tetragonal ZnLi$_{2}$SiTe$_{4}$ (space group I$\bar{4}$2m); HSE06+D3; net magnetisation per formula unit 0.00 μ_B
Y3NiC4 (space group Immm); r²SCAN; net magnetisation per formula unit 0.65 μ_B
cubic Fe$_{4}$NbHf (space group F$\bar{4}$3m); r²SCAN; net magnetisation per formula unit 7.55 μ_B
triclinic Sn$_{2}$Ir$_{4}$LaGeSb$_{9}$ (space group P1); r2SCAN+rVV10; net magnetisation per formula unit 0.00 μ_B